{"formula": "Al2PrLa", "sg": "#225", "xc": "a learned potential, harmonic, at constant volume, on a structure that the potential relaxed and DFT didn't", "harmonic phonon heat capacity at 298 K calculated with a machine-learned potential [J/(mol K)]": 94.8}